Within r²SCAN, InGa8Al2 (C2/m) is found to have an Im ε$_{inter}$ at ħω = 3 eV of 12 and an Im ε$_{inter}$ at ħω = 5 eV of 2.6. a film of fcc Au(111) on hexagonal WS$_{2}$(0001) was studied in r2SCAN+rVV10 (remark: this method failed a lab check: work of separation), where its interface separation energy equals 0.57 J/m2. orthorhombic GeCl$_{3}$F (Cmc2$_{1}$, no. 36) was studied in r2SCAN+rVV10, where its E above hull equals 24 meV atom⁻¹, its cohesive energy per atom equals 3.26 eV atom⁻¹ and its crystallographic density D$_{x}$ equals 2.47 g/cm^3. monoclinic K$_{2}$Co(HPO$_{3}$)$_{2}$·2H$_{2}$O (C2/m, no. 12) was studied in r2SCAN+U, where its distance between the nearest hydrogen and oxygen atoms equals 0.98 angstrom, its distance between the nearest hydrogen and phosphorus atoms equals 1.42 angstrom, its distance between the nearest phosphorus and oxygen atoms equals 1.53 angstrom, its distance between the nearest cobalt and oxygen atoms equals 2.08 angstrom and its distance between the nearest potassium and oxygen atoms equals 2.72 angstrom.